Simulation summary

rhombohedral Mo3PaCs2O12 [R-3m, #166]
functional: r²SCAN
protactinium site moment: 0.06 μB
molybdenum site moment: 0.18 μB

Ba2CeUSe6 [P21/c]
functional: r²SCAN+rVV10
cerium site moment: -0.99 μB
uranium site moment: 1.35 μB

trigonal Ga2Ni2Mn [P-3m1, #164]
functional: r²SCAN
manganese site moment: 3.69 μB
nickel site moment: 0.18 μB

cubic NiCoTi4 [F-43m, #216]
functional: r²SCAN
cobalt site moment: -0.12 μB
nickel site moment: 0.11 μB